compound; space group; experiment; functional; remark; result
211 MAX phase Nb2AlC; -; density 6.44 g/cm³ (ceramic); DFT-r2SCAN; -; "crystallographic density D_x 6.42 g/cm^3; energy above the lowest-energy combination of other phases 2 meV/atom; cohesive energy per atom 6.60 eV per atom; total DOS at the Fermi energy 0.39 per eV per atom"
Nd3Pt2In3; P-62m; -; DFT-PBEsol; -; "crystallographic density D_x 10.11 g/cm^3; mean distance to the closest neighbouring atom 2.991 Å; a 7.680 Å; c 3.753 Å; avg. NN distance at the Nd site (4 neighbors) 2.970 Å"
amorphous Zn58Ga24Mg18 oxide; -; -; r2SCAN+rVV10; a learned potential made the glass; mass density ρ_m 5.02 g/cm^3
Pm3Zn2; P4/mmm; -; DFT-r2SCAN; -; "crystallographic density D_x 7.14 g/cm^3; energy above the lowest-energy combination of other phases 11 meV/atom; total DOS at the Fermi energy 0.90 per eV per atom"
amorphous Co58Nb18Si17Al7; -; -; DFT-r2SCAN; "a learned potential made the glass; some cells are partly ordered"; mass density ρ_m 7.75 g/cm^3
AcCuTe2; P21/c; -; r2SCAN+rVV10; -; "crystallographic density D_x 7.60 g/cm^3; energy above the lowest-energy combination of other phases 77 meV/atom; cohesive energy per atom 4.41 eV per atom"
Sr2C3; I-43d; -; DFT-r2SCAN; -; "crystallographic density D_x 3.86 g/cm^3; energy above the lowest-energy combination of other phases 77 meV/atom; cohesive energy per atom 5.38 eV per atom; total DOS at the Fermi energy 0.28 per eV per atom"
ZrNbSiC; P-6m2; -; DFT-r2SCAN; -; "crystallographic density D_x 6.218 g/cm^3; mean distance to the closest neighbouring atom 2.377 Å; a 3.266 Å; c 12.96 Å; avg. NN distance at the Si site (12 neighbors) 3.003 Å"